Simulation summary

NbNi3 intermetallic (P6_3/mmc, No. 194) by SevenNet-l3i5 (machine-learned potential) => unit-cell volume 98.89 Å³, number of atoms in the cell 8, volume per atom 12.36 Å³
Ta8Ni3Pt intermetallic (P422, No. 89) by EAM (force field) => unit-cell volume 192.0 Å³, number of formula units Z 1
lutetium bismuth chloride LuBiCl6 (C2, No. 5) by PBEsol => unit-cell volume (16 atoms) 519.2 Å³
CuAu-ordered InGaSb2 (P-4m2) by PBEsol => unit-cell volume 126.3 Å³, number of formula units Z 1